PET-MAD-S 1.6 (machine-learned potential) gives tetragonal silver gallium sulfide (uniaxial strain ε = +0.75% along [001]) a lowest optical phonon at the zone centre (negative if imaginary) of 40.43 cm⁻¹. rVV10 predicts that ReTe₂ (rhenium ditelluride) (P6₃/mmc, hexagonal) has a lowest optical phonon at the zone centre (negative if imaginary) of 20.68 cm⁻¹. DFT-PBEsol gives Ba3SrTa2O9 (P-3m1) (+2.4% biaxial strain in the (10-10) plane, other dimensions held) a lowest optical phonon at the zone centre (negative if imaginary) of -97.19 cm⁻¹. DFT-PBEsol gives CuRh₂Al₄ (Cmmm, orthorhombic) a lowest optical phonon at the zone centre (negative if imaginary) of 126.2 cm⁻¹, an electron-phonon coupling constant λ of 0.568 and an electrons' mean free path at 300 K of 7.000 nm. DFT-r2SCAN gives titanium dioxide(B) (uniaxial strain ε = +0.5% along [001]) a lowest optical phonon at the zone centre (negative if imaginary) of 129.1 cm⁻¹, a mean electronic relative permittivity of 5.527 and a long-wavelength refractive index (mean over directions) of 2.351. In experiments on unstrained TiO2 (phase not stated), the refractive index is 2.7. In experiments on unstrained TiO2 (rutile, P42/mnm), the electronic permittivity is 7. PET-MAD-S 1.6 (machine-learned potential) gives TiPt2 (Immm) a lowest optical phonon at the zone centre (negative if imaginary) of 93.01 cm⁻¹. DFT-PBEsol predicts that LaZn2Ge2 (P-3m1) has a lowest optical phonon at the zone centre (negative if imaginary) of 55.40 cm⁻¹. PET-OMat-S+D3(BJ) (machine-learned potential) gives BAlAs₂ (Pmm2, orthorhombic) a lowest optical phonon at the zone centre (negative if imaginary) of 55.87 cm⁻¹. MACE-MPA-0 (machine-learned potential) gives CoAlSi (F-43m, cubic) a lowest optical phonon at the zone centre (negative if imaginary) of 236.7 cm⁻¹. SevenNet-l3i5 (machine-learned potential) predicts that L21 Co₂MnGa has a lowest optical phonon at the zone centre (negative if imaginary) of 163.8 cm⁻¹. DFT-PBEsol predicts that NiAu₂Zn (Pmmm, orthorhombic) has a lowest optical phonon at the zone centre (negative if imaginary) of 70.02 cm⁻¹. DFT-HSE06 predicts that Co₂In₃ (P-3m1, trigonal) (remark: doubtful) has a lowest optical phonon at the zone centre (negative if imaginary) of 82.94 cm⁻¹. DFT-PBEsol gives BaNiBiO₆ (P312, trigonal) (lattice fixed to that of BaPtBiO₆) a lowest optical phonon at the zone centre (negative if imaginary) of 76.07 cm⁻¹. DFT-PBEsol gives scheelite-type yttrium orthovanadate (uniaxial strain ε = +2% along [001]) a lowest optical phonon at the zone centre (negative if imaginary) of 144.3 cm⁻¹, a mean electronic relative permittivity of 5.025, a long-wavelength refractive index (mean over directions) of 2.242 and a birefringence (extraordinary less ordinary index) of -0.100. When unstrained YVO4 (I41/amd) is measured, the refractive index is 1.97 (at 800 nm) and the size of the birefringence is 0.2268 (single crystal, at 589 nm, positive uniaxial). DFT-r2SCAN gives ferroelectric lithium niobate (R3c, rhombohedral) (ε_biax = +1% in the (11-20) plane, all other strains zero) a lowest optical phonon at the zone centre (negative if imaginary) of 152.1 cm⁻¹. DFT-r2SCAN gives rock-salt InN (Fm-3m) (-2.4% biaxial strain in the (110) plane) a lowest optical phonon at the zone centre (negative if imaginary) of 286.0 cm⁻¹. PET-OMAD-S (machine-learned potential) gives PbGeSn₂S₃Se (Pm, monoclinic) a lowest optical phonon at the zone centre (negative if imaginary) of 47.50 cm⁻¹. DFT-PBEsol gives ZrGe4SiN8 (R3m) a lowest optical phonon at the zone centre (negative if imaginary) of 88.67 cm⁻¹, a mean electronic relative permittivity of 7.747, a mean lattice thermal conductivity at 300 K of 7.791 W/(m K), a lattice thermal conductivity across the c axis at 300 K of 7.454 W/(m K), a lattice thermal conductivity along the c axis at 300 K of 8.465 W/(m K) and a mean lattice thermal conductivity at 300 K with a single isotope of each element of 7.923 W/(m K). DFT-PBEsol gives Mg₃Zn₂O₅ (Immm, orthorhombic) a lowest optical phonon at the zone centre (negative if imaginary) of 127.0 cm⁻¹, a mean lattice thermal conductivity at 300 K of 11.96 W/(m K) and a mean lattice thermal conductivity at 300 K with a single isotope of each element of 12.18 W/(m K). DFT-PBEsol predicts that Ta₆Cr₂FeCo₃ (Immm, orthorhombic) has a lowest optical phonon at the zone centre (negative if imaginary) of 93.33 cm⁻¹. PET-OMat-S (machine-learned potential) predicts that Sc₂Ni₂GeSi (P-6m2, hexagonal) has a lowest optical phonon at the zone centre (negative if imaginary) of -100.6 cm⁻¹. PET-OMat-S (machine-learned potential) predicts that NiLiAs (F-43m, cubic) has a lowest optical phonon at the zone centre (negative if imaginary) of 210.6 cm⁻¹. PET-OMat-S (machine-learned potential) predicts that Cu₂InGaS₄ (I-4, tetragonal) (sheared by +1.8% between the [001] and [110] axes) has a lowest optical phonon at the zone centre (negative if imaginary) of 69.15 cm⁻¹. DFT-r2SCAN gives RbMgAuS2 (Cmme) a lowest optical phonon at the zone centre (negative if imaginary) of 21.44 cm⁻¹, a mean electronic relative permittivity of 4.307 and a long-wavelength refractive index (mean over directions) of 2.075.